DFT results

formula & space group & method & result \\
\hline
Li$_2$CoZnH$_6$ & No. 164 & DFT (r2SCAN) & cell volume (10 atoms) 84.40 Å³; volume per atom 8.440 Å³ \\
Zn$_2$Bi & No. 191 & DFT (PBEsol) & cell volume (Z = 1) 61.04 Å³; volume per atom 20.35 Å³ \\
Al$_2$Ga$_2$P$_3$As & No. 6 & DFT (PBE) & cell volume 172.2 Å³; number of formula units Z 1 \\
Ca2SiO4 & C2/c & DFT (PBEsol) & cell volume (28 atoms) 375.2 Å³; volume per atom 13.40 Å³ \\
K$_4$Na$_4$Si$_3$GeAs$_8$ & No. 5 & PET-OMAD-S (machine-learned potential) & cell volume 1079 Å³; number of atoms in the cell 40 \\
NiZnAs & No. 216 & DFT (PBEsol) & cell volume 175.3 Å³; number of formula units Z 4 \\
Zn$_3$S$_2$Se & No. 115 & DFT (r2SCAN) & cell volume (Z = 2) 247.0 Å³ \\
montroydite (HgO) & - & r²SCAN+D3(BJ) & cell volume 129.8 Å³; number of atoms in the cell 8 \\
chalcopyrite ZnSnAs$_2$ & No. 122 & r²SCAN+rVV10 & cell volume 399.4 Å³; number of formula units Z 4 \\
Hf$_4$CoP & No. 124 & MACE-MPA-0 (machine-learned potential) & cell volume 214.7 Å³; number of atoms in the cell 12; volume per atom 17.89 Å³ \\
Sr$_3$MoTe$_5$ & No. 189 & DFT (r2SCAN) & cell volume (36 atoms) 1133 Å³ \\
Zr$_3$O & No. 155 & DFT (r2SCAN) & cell volume (hexagonal axes) 863.0 Å³; number of formula units Z 12 \\
cubic BAs & - & DFT (PBE) & cell volume 111.7 Å³; number of atoms in the cell 8; volume per atom 13.97 Å³ \\
KNaF$_2$ & No. 129 & r²SCAN0 & cell volume 132.7 Å³; number of atoms in the cell 8 \\
Hg$_2$SICl & No. 12 & r²SCAN+rVV10 & cell volume 596.0 Å³; number of formula units Z 4; volume per atom 29.80 Å³ \\
Pt3Cu & I4/mmm & MEAM (force field) & cell volume 115.1 Å³; number of atoms in the cell 8 \\